Calculated properties

Formula & Symmetry & Theory & Remark & Result \\
\hline
tetragonal Ba$_2$Mg$_{17}$Co$_4$ & I-42m & PBE & - & magnetic moment per formula unit 0.00 μB \\
monoclinic Rb$_4$IrO$_4$ & C2/m & PBEsol & other calculations of this phase find no net moment & net moment 3.00 μB/formula unit \\
Co28Ni & I-43m & r2SCAN & - & total magnetic moment 51.92 μB per formula unit \\
tetragonal Ba$_2$SrFeO$_6$ & I4/m & MS-PBEl & another spin order may be lower & net magnetic moment 4.0 μB/formula unit \\
Co3NiPt5 & Imm2 & r2SCAN & - & net moment 8.98 μB per formula unit \\
rhombohedral Ni$_4$Sn & R-3m & LDA & another spin order may be lower & magnetic moment 1.49 μB per formula unit \\
tetragonal Sc$_4$MgHfOs$_4$ & P4/m & r2SCAN & - & net moment 0.00 μB per formula unit \\
orthorhombic VCo$_4$Ga$_3$ & Cmcm & PBEsol & another spin order may be lower & net moment 2.04 μB per formula unit \\
RhO2 & Pa-3 & r2SCAN & - & total magnetic moment per formula unit 0.80 μB \\
tetragonal LuNiBC & P4/nmm & r2SCAN+rVV10 & - & magnetic moment 0.00 μB per formula unit \\
monoclinic Y$_3$HfInAlSi$_4$ & Pm & revTPSS & - & magnetic moment 0.00 μB per formula unit \\
CuInPb2 & I4/mcm & r2SCAN & - & total magnetic moment per formula unit 0.00 μB \\
HgPtF₆ & R3̄, #148 & r2SCAN+rVV10 & - & magnetic moment per formula unit 0.00 μB \\
MnB & Cmcm & LDA & - & net moment 1.62 μB/formula unit \\
YZrSb & I4/mmm & r2SCAN+rVV10 & the magnetic order is undecided & net moment 0.29 μB/formula unit \\
orthorhombic BaErO$_2$F & Pnma & r2SCAN & 4f moments left out & net magnetic moment 0.00 μB per formula unit \\
monoclinic Pd$_8$AuBi$_2$ & C2/m & r2SCAN+rVV10 & - & net moment 0.00 μB/formula unit \\
cubic Ni$_3$Au & Pm-3m & PBEsol & another spin order may be lower & magnetic moment 1.65 μB/formula unit \\
monoclinic Ca$_3$FeCu$_2$O$_6$ & C2/m & PBEsol & another spin order may be lower & magnetic moment per formula unit 3.37 μB \\
orthorhombic UCo$_2$Si$_2$ & Fmmm & PBEsol+SOC & - & total magnetic moment 0.01 μB/formula unit \\
Hf3Zn5 & Cmcm & r2SCAN & - & total spin moment 0.00 μB/formula unit \\
orthorhombic Cu$_2$SiSe$_2$S & Cmc2$_1$ & r2SCAN+rVV10 & - & magnetic moment 0.00 μB per formula unit \\
hexagonal NdIr$_3$Ga$_2$ & P6/mmm & r2SCAN & 4f moments left out & total spin moment per formula unit 0.00 μB \\
VMn2Sn & Fm-3m & WC & - & net magnetic moment 0.95 μB/formula unit \\
tetragonal CrH$_2$ (chromium(II) hydride) & I4/mmm & r2SCAN & - & net magnetic moment per formula unit 0.00 μB \\
kyanite (Al$_2$SiO$_5$) & P-1 & PBE0 & - & net magnetic moment 0.00 μB per formula unit \\
monoclinic TcRhSi$_2$ & P2$_1$ & r2SCAN & - & magnetic moment per formula unit 0.00 μB \\
cubic Co$_3$Au & Pm-3m & PBEsol & another spin order may be lower & magnetic moment 5.21 μB/formula unit \\
Pb4Ru4O13 & F-43m & r2SCAN & - & net moment 0.00 μB/formula unit \\
As₂TeSeS & P2₁/c, #14 & r2SCAN+rVV10 & - & net moment 0.00 μB per formula unit \\
tetragonal thallium indium selenide & I4/mcm & r2SCAN+rVV10 & - & net magnetic moment 0.00 μB/formula unit \\
WVS₂Se₂ & P6̄m2, #187 & r2SCAN+rVV10 & - & total spin moment 0.91 μB/formula unit \\